Simulation summary

crystal & symmetry & system & method & film RI at 248 nm & thin-film extinction coefficient (k) at λ = 248 nm \\
\hline
Nb7Si2N10 & P63/mmc, No. 194 & gap: HSE06, wavelength: 248, period: 100, width: 30, height: 150 & r2SCAN, with independent particles & 2.78 & 1.70 \\